Simulation summary

AgMgCr4Se8 (F-43m) / DFT (r2SCAN) / log moment slope with log volume 0.55 / hydrostatic bulk modulus 71.3 GPa
Pr21Fe8C12Bi7 (Fm-3m) / DFT (r2SCAN) (remark: 4f moments left out) / log moment slope with log volume 1.58 / hydrostatic bulk modulus 66.9 GPa